{"formula": "C", "sg": "Fd-3m", "case": "P on C's site next to interstitial H", "xc": "HSE06", "trap level E_t − E_v (+/0) [eV]": 1.59, "trap depth E_c − E_t (+/0) [eV]": 3.72}
{"formula": "AgCuHgSiS4", "sg": "I-4", "case": "Mg on Cu's site", "xc": "r2SCAN with HSE06 band edges", "trap level E_t − E_v (+/0) [eV]": 1.45, "trap depth E_c − E_t (+/0) [eV]": 0.01}
{"formula": "Bi2 O6 Sr1", "sg": "P-31m, trigonal", "case": "Bi-on-Sr antisite", "xc": "HSE06", "remark": "further charges may be stable", "trap level E_t − E_v (+/0) [eV]": 2.72, "trap depth E_c − E_t (+/0) [eV]": 0.05}
{"formula": "beta-Tl2TeO3", "case": "Cr substituting for Te", "xc": "r2SCAN+rVV10 with HSE06 band edges", "trap level E_t − E_v (-/2-) [eV]": 2.50, "trap depth E_c − E_t (-/2-) [eV]": 0.60}